Simulation summary

* Ag4Zn5Ga2 [No. 10]: r2SCAN interband ε2 (3 eV) 10, interband ε2 (5 eV) 3.0
* VCoRuSi [F-43m]: r2SCAN interband ε2 (3 eV) 34, interband ε2 (5 eV) 12